chalcopyrite CuAlTe2
functional: fully quasi-harmonic phonons in HSE06 (with r2SCAN's k-mesh correction)
average linear thermal expansion coefficient at room temperature (HSE06, full QHA): 10.3 ppm/K
experiment: linear thermal expansion coefficient 9.13 10⁻⁶/K (chalcopyrite, powder, 298 K, average over directions, (2a+c)/3, X-ray diffraction)

tetragonal Mn5B3 (I4/mcm)
functional: r2SCAN meta-GGA
density ρ: 7.00 g/cm3
energy relative to the most stable decomposition products: 42 meV per atom
energy of cohesion: 4.65 eV per atom
total density of states (TDOS) at EF: 0.39 per eV per atom

Ca2Mg2SiGe (Pmc21)
functional: M06-SX
calculated energy band gap: 0.3 eV

Co5Al (P-62m), at 2 GPa
functional: DFT-LDA
density of states within about 0.2 eV of the Fermi energy: 1.336 states/eV per atom
spin polarisation near the Fermi level: -58.49 %
maximum spin magnetic moment on a single atom: 1.323 Bohr magnetons